Computed values

Co3NiGa4Ge4 (I-42m) by PBEsol (remark: not the ground state) => energy of mixing from CoGaGe and NiGaGe in the P4/nmm structure 5.069 meV/atom, Poisson's ratio (Hill average) 0.278, longitudinal speed of sound in a polycrystal 5.312 km/s, transverse speed of sound in a polycrystal 2.946 km/s, elastic Debye temperature 405.1 K